Calculated properties

compound & symmetry & functional & real part of the dielectric constant at a wavelength of 633 nm & imaginary relative permittivity (2nk) at 633 nm \\
\hline
Ca$_{2}$Cu$_{4}$Ga$_{5}$ & Immm & r2SCAN & -6.1 & 19 \\
ZrGa$_{6}$Al & Cmmm & r2SCAN & -16 & 39 \\
ScZrNi & Pnma & r2SCAN & 2.9 & 18 \\
Y$_{3}$Zn$_{4}$Ga$_{4}$ & Immm & r2SCAN & -1.5 & 12 \\